DFT results

AgBaP3 (#166) by LDA → unit cell volume (hexagonal axes, 30 atoms) 724.8 Å³
NSTa (#59) by r²SCAN+D4 → unit cell volume 105.2 Å³, number of formula units Z 2, volume per atom 17.53 Å³
Ag2InLu (#225) by RPBE → unit cell volume 345.7 Å³, number of formula units Z 4
HfZrTiSe6 (Cm) by HSE06+D3 → unit cell volume 441.2 Å³, number of formula units Z 2